When Sn2SbTe [I4_1/amd] is calculated with r2SCAN+rVV10, the optical absorption per unit volume of a small spherical particle in water between 400 and 700 nm is 7.7 μm²/μm³ and the optical absorption per unit volume of a small spherical particle in water between 700 and 1350 nm is 2.6 μm²/μm³.

When Sc5AsTe5 [C2/m] is calculated with r2SCAN+rVV10, the optical absorption per unit volume of a small spherical particle in water between 400 and 700 nm is 11 μm²/μm³ and the optical absorption per unit volume of a small spherical particle in water between 700 and 1350 nm is 7.8 μm²/μm³.

We ran r2SCAN+rVV10 on BiSc3Sb2 [Immm] and found that its optical absorption per unit volume of a small spherical particle in water between 400 and 700 nm is 12 μm²/μm³ and its optical absorption per unit volume of a small spherical particle in water between 700 and 1350 nm is 4.2 μm²/μm³.

When SrLaAu10 [Pmmm] is calculated with r²SCAN, the optical absorption per unit volume of a small spherical particle in water between 400 and 700 nm is 27 μm²/μm³ and the optical absorption per unit volume of a small spherical particle in water between 700 and 1350 nm is 5.5 μm²/μm³.

We ran r2SCAN+rVV10 on BiPd4Ba2Sb3 [P-4m2] and found that its optical absorption per unit volume of a small spherical particle in water between 400 and 700 nm is 27 μm²/μm³ and its optical absorption per unit volume of a small spherical particle in water between 700 and 1350 nm is 7.2 μm²/μm³.

When SrCaLa2Se4 [P2/m] is calculated with r2SCAN+rVV10, the optical absorption per unit volume of a small spherical particle in water between 400 and 700 nm is 10 μm²/μm³ and the optical absorption per unit volume of a small spherical particle in water between 700 and 1350 nm is 27 μm²/μm³.

When PtIr2Mn [P4/mmm] is calculated with r²SCAN, the optical absorption per unit volume of a small spherical particle in water between 400 and 700 nm is 9.6 μm²/μm³ and the optical absorption per unit volume of a small spherical particle in water between 700 and 1350 nm is 2.8 μm²/μm³.

When Zn4LaBa [P6/mmm] is calculated with r²SCAN, the optical absorption per unit volume of a small spherical particle in water between 400 and 700 nm is 25 μm²/μm³ and the optical absorption per unit volume of a small spherical particle in water between 700 and 1350 nm is 5.8 μm²/μm³.

When Ga6AgY [P4/mmm] is calculated with r²SCAN, the optical absorption per unit volume of a small spherical particle in water between 400 and 700 nm is 9.6 μm²/μm³ and the optical absorption per unit volume of a small spherical particle in water between 700 and 1350 nm is 3.4 μm²/μm³.

When BiSn2 [Fmmm] is calculated with r2SCAN+rVV10, the optical absorption per unit volume of a small spherical particle in water between 400 and 700 nm is 5.5 μm²/μm³ and the optical absorption per unit volume of a small spherical particle in water between 700 and 1350 nm is 1.2 μm²/μm³.

When PtNi2Sb6 [P-31m] is calculated with r²SCAN, the optical absorption per unit volume of a small spherical particle in water between 400 and 700 nm is 8.9 μm²/μm³ and the optical absorption per unit volume of a small spherical particle in water between 700 and 1350 nm is 2.5 μm²/μm³.

When InCu2Tb2 [P4/mbm] is calculated with r²SCAN, the optical absorption per unit volume of a small spherical particle in water between 400 and 700 nm is 19 μm²/μm³ and the optical absorption per unit volume of a small spherical particle in water between 700 and 1350 nm is 6.1 μm²/μm³.

We ran r²SCAN on BiMg7 [P-6m2] and found that its optical absorption per unit volume of a small spherical particle in water between 400 and 700 nm is 7.3 μm²/μm³ and its optical absorption per unit volume of a small spherical particle in water between 700 and 1350 nm is 2.1 μm²/μm³.

We ran r²SCAN on HfZrS [C2/m] and found that its optical absorption per unit volume of a small spherical particle in water between 400 and 700 nm is 14 μm²/μm³ and its optical absorption per unit volume of a small spherical particle in water between 700 and 1350 nm is 5.3 μm²/μm³.

We ran r²SCAN on Zr2TiCu [P4/mmm] and found that its optical absorption per unit volume of a small spherical particle in water between 400 and 700 nm is 16 μm²/μm³ and its optical absorption per unit volume of a small spherical particle in water between 700 and 1350 nm is 3.0 μm²/μm³.

We ran r2SCAN+U on Au3Ni4YO12 [Im-3] and found that its optical absorption per unit volume of a small spherical particle in water between 400 and 700 nm is 10 μm²/μm³ and its optical absorption per unit volume of a small spherical particle in water between 700 and 1350 nm is 17 μm²/μm³.

We ran r²SCAN on InScY2 [Imm2] and found that its optical absorption per unit volume of a small spherical particle in water between 400 and 700 nm is 19 μm²/μm³ and its optical absorption per unit volume of a small spherical particle in water between 700 and 1350 nm is 6.8 μm²/μm³.

When PdYGe3 [P2/m] is calculated with r²SCAN, the optical absorption per unit volume of a small spherical particle in water between 400 and 700 nm is 14 μm²/μm³ and the optical absorption per unit volume of a small spherical particle in water between 700 and 1350 nm is 5.0 μm²/μm³.

When Ga5Mg [Cmmm] is calculated with r²SCAN, the optical absorption per unit volume of a small spherical particle in water between 400 and 700 nm is 2.6 μm²/μm³ and the optical absorption per unit volume of a small spherical particle in water between 700 and 1350 nm is 0.75 μm²/μm³.

When Zn3Au2Pd2 [C2/m] is calculated with r²SCAN, the optical absorption per unit volume of a small spherical particle in water between 400 and 700 nm is 25 μm²/μm³ and the optical absorption per unit volume of a small spherical particle in water between 700 and 1350 nm is 3.8 μm²/μm³.

When CsCl-type AlRu is calculated with r²SCAN, the optical absorption per unit volume of a small spherical particle in water between 400 and 700 nm is 28 μm²/μm³ and the optical absorption per unit volume of a small spherical particle in water between 700 and 1350 nm is 1.9 μm²/μm³.

We ran r2SCAN+rVV10 on Pd2TeSe3 [C2/m] and found that its optical absorption per unit volume of a small spherical particle in water between 400 and 700 nm is 14 μm²/μm³ and its optical absorption per unit volume of a small spherical particle in water between 700 and 1350 nm is 3.5 μm²/μm³.

When AlSc3N [Cmmm] is calculated with r²SCAN, the optical absorption per unit volume of a small spherical particle in water between 400 and 700 nm is 14 μm²/μm³ and the optical absorption per unit volume of a small spherical particle in water between 700 and 1350 nm is 5.3 μm²/μm³.

When Hf2GeSi [P2_1/m] is calculated with r²SCAN, the optical absorption per unit volume of a small spherical particle in water between 400 and 700 nm is 14 μm²/μm³ and the optical absorption per unit volume of a small spherical particle in water between 700 and 1350 nm is 4.9 μm²/μm³.

We ran r²SCAN on Zr4MgSe8 [C2/m] and found that its optical absorption per unit volume of a small spherical particle in water between 400 and 700 nm is 15 μm²/μm³ and its optical absorption per unit volume of a small spherical particle in water between 700 and 1350 nm is 8.4 μm²/μm³.

We ran r²SCAN on Ca4PdAgAu2 [R-3m] and found that its optical absorption per unit volume of a small spherical particle in water between 400 and 700 nm is 37 μm²/μm³ and its optical absorption per unit volume of a small spherical particle in water between 700 and 1350 nm is 7.9 μm²/μm³.

We ran r²SCAN on Ga4In2La3 [C2/m] and found that its optical absorption per unit volume of a small spherical particle in water between 400 and 700 nm is 14 μm²/μm³ and its optical absorption per unit volume of a small spherical particle in water between 700 and 1350 nm is 5.2 μm²/μm³.

We ran r²SCAN on In4Ag5 [P-1] and found that its optical absorption per unit volume of a small spherical particle in water between 400 and 700 nm is 11 μm²/μm³ and its optical absorption per unit volume of a small spherical particle in water between 700 and 1350 nm is 1.9 μm²/μm³.

When Ga3AgCu4Y2 [P-4m2] is calculated with r²SCAN, the optical absorption per unit volume of a small spherical particle in water between 400 and 700 nm is 31 μm²/μm³ and the optical absorption per unit volume of a small spherical particle in water between 700 and 1350 nm is 3.1 μm²/μm³.

When GaIn2RhSc3Ge2 [Amm2] is calculated with r²SCAN, the optical absorption per unit volume of a small spherical particle in water between 400 and 700 nm is 9.7 μm²/μm³ and the optical absorption per unit volume of a small spherical particle in water between 700 and 1350 nm is 3.6 μm²/μm³.

We ran r²SCAN on AgTa3S6 [P63/mcm] and found that its optical absorption per unit volume of a small spherical particle in water between 400 and 700 nm is 4.5 μm²/μm³ and its optical absorption per unit volume of a small spherical particle in water between 700 and 1350 nm is 6.8 μm²/μm³.

We ran r²SCAN on Pd9Ca3B2As [P-3m1] and found that its optical absorption per unit volume of a small spherical particle in water between 400 and 700 nm is 23 μm²/μm³ and its optical absorption per unit volume of a small spherical particle in water between 700 and 1350 nm is 6.4 μm²/μm³.